InBPSb (P3m1), under uniaxial strain of -2.4% in the [1-100] direction
functional: GGA-PBEsol
volume per atom: 21.2 Å3/atom